Simulation summary

r²SCAN+rVV10 predicts that LuGeTe3 in P-31m has an abs(C_Q) for Ge of 23.1 MHz, a Ge NQR frequency ν_NQR (highest line) of 3.85 MHz, a tellurium electric field gradient (V_zz) of 47.4 ×10²¹ V/m² and an EFG asymmetry parameter η at the Te site of 0.05.
r²SCAN predicts that Sc2PtAl3 in R-3m has an abs(C_Q) for Al of 3.25 MHz and an Al NQR frequency ν_NQR (highest line) of 0.928 MHz.
r²SCAN gives CsScF4 in Cmcm an abs(C_Q) for Sc of 24.5 MHz and a Sc NQR frequency ν_NQR (highest line) of 5.25 MHz.
r²SCAN+rVV10 gives RbK2BiI6 in R3 an abs(C_Q) for Bi of 6.30 MHz and a Bi NQR frequency ν_NQR (highest line) of 1.05 MHz.